DFT results

a learned potential, quasi-harmonic to first order, at constant pressure, without any electrons' part, on a structure that the potential relaxed and DFT didn't predicts that Mg2TiTaO6 (P1) has a heat capacity at constant pressure at 300 K by a learned potential of 186 J/(mol K).